Simulation summary

When CaAl2O4 (monocalcium aluminate) (#11) is calculated with r2SCAN meta-GGA, the density is 3.48 g/cm3, the decomposition energy ΔEd (compound minus competing phases) is 12 meV/atom and the E_coh per atom is 6.26 eV per atom. As measured, CaAl2O4 (P21/c) has a density of 2.981 g/cm³ (298 K).
When Sr3UN4 (#42) is calculated with r2SCAN meta-GGA, the density is 6.56 g/cm3, the decomposition energy ΔEd (compound minus competing phases) is 24 meV/atom and the E_coh per atom is 5.01 eV per atom.
We ran r2SCAN+rVV10 on Pd3Pb2Te2 (#59) and found that its net spin moment is 0.00 Bohr magnetons per atom.
When Ti3WC4 (#123) is calculated with r2SCAN meta-GGA, the calculated energy band gap is 0.00 eV.